Computed values

DFT-r2SCAN gives HfOsGe [No. 189] an energy above the convex hull of 26 meV per atom, a cohesive energy (E_coh) of 6.76 eV/atom, a density of states at the Fermi level of 0.39 per eV per atom, a band value of the electronic specific heat coefficient of 2.76 mJ/(mol K²), a ρ of 15 g/cc and a formation enthalpy with spin-orbit coupling of -0.636 eV/atom.